Simulation summary

LiPbPuO5 (space group C2/c) | HSE06 | calculated direct band gap: 2.82 eV
Ba6Ni7F26 (space group Immm) | HSE06 | calculated direct band gap: 5.96 eV
CrRhTaO₆ (chromium rhodium tantalum oxide) (space group P4₂nm) | HSE06 | calculated direct band gap: 0.75 eV
C₁₁H₁₁ClN₂O (space group P2₁) | HSE06 | calculated direct band gap: 3.61 eV | calculated Eg (with SOC): 3.61 eV